cubic SiC$_2$N$_4$(111) on top of cubic SnTe(111) by r2SCAN+rVV10 → minimum distance across the interface d$_{min}$ 2.31 Å
BaSiTeO6 in P312 by r2SCAN meta-GGA → shear modulus G 56.3 GPa, E 145 GPa, Poisson ratio (ν) 0.29, density 5.14 g/cc, bulk modulus 110 GPa, universal elastic anisotropy index 1.4
Gd$_2$GeO$_5$ in P2$_1$/c, monoclinic by r2SCAN meta-GGA → atomic volume 14 Å^3/atom
Ti$_2$RuZn in P4/mmm, tetragonal, +2% uniaxial strain along [001], other dimensions held by DFT (PBEsol) → frequency of the lowest Γ-point optical mode (negative values denote imaginary frequencies) 149.9 cm^-1
BaGe2F6 in C2/c by r2SCAN meta-GGA → isochoric specific heat capacity (298 K) 0.498 J g⁻¹ K⁻¹
YMg$_2$Pd$_9$ in P4/mmm, tetragonal by r2SCAN meta-GGA → formation energy per atom -0.6 eV atom⁻¹
Ti$_4$Ru$_5$Ga in P4/mmm, tetragonal by r2SCAN meta-GGA → Ti 3d partial density of states at the Fermi level per eV per Ti atom 0.17, Ru 4d partial density of states at the Fermi level per eV per Ru atom 0.14, Ga 4s partial density of states at the Fermi level per eV per Ga atom 0.005, Ga 4p partial density of states at the Fermi level per eV per Ga atom 0.15
Ag4CuAl3 in P2/m, neutral Ag vacancy (next to 4 Ag, 4 Al and 4 Cu), 32-atom cell, from the pure elements by DFT-LDA (remark: doubtful: it includes the strain energy of another functional's geometry) → defect formation enthalpy ΔH$_f$ 1.1 eV
Ca3Al3Sn2SbO14 in P321 by DFT (PBEsol) → CBM effective mass 0.39 m_0
CsPt$_2$Se$_3$ in R$\bar{3}$m, rhombohedral, at 600 K by r2SCAN+rVV10 → median v$_g$ of heat-carrying phonons along the direction of lowest κ 0.93 km s⁻¹, median lifetime of the phonons responsible for heat conduction along the hardest heat-flow direction 20 ps
AuBiS2 in R-3m by SevenNet-0 (machine-learned potential) → atomic volume 22 Å^3/atom
β-Al$_2$TiO$_5$ in Cmcm, orthorhombic, Pd-on-Ti substitution (Pd$_\text{Ti}$), 1 in 6 by DD-r2SCANH → theoretical largest energy gap near the Fermi level 4.253 eV, theoretical ε(lowest unoccupied) − ε(highest occupied) 4.253 eV
TeO3 in R-3c, interstitial Cu by r2SCAN with HSE06 band edges (remark: further charges may be stable) → trap level E$_t$ − E$_v$ (3+/2+) 1.26 eV, trap depth E$_c$ − E$_t$ (3+/2+) 1.67 eV, trap level E$_t$ − E$_v$ (2+/1+) 2.44 eV
Mg15In4Ga in P4/mmm by r2SCAN meta-GGA → interband ε$_2$ at 0.5 eV 57, interband ε$_2$ at 0.75 eV 26, interband ε$_2$ at 1 eV 45, interband ε$_2$ at 1.25 eV 64, interband ε$_2$ at 1.5 eV 32, interband ε$_2$ at 2 eV 15
CdBe2Se3 in Fdd2, self-trapped electron by r2SCAN meta-GGA (remark: no self-trapped carrier was found) → trapping energy E$_{trap}$ 0.00 eV
TlInSe$_2$ in R$\bar{3}$m, rhombohedral, (10$\bar{1}$4) facet by r2SCAN+rVV10 → surface formation energy 0.4 J m⁻²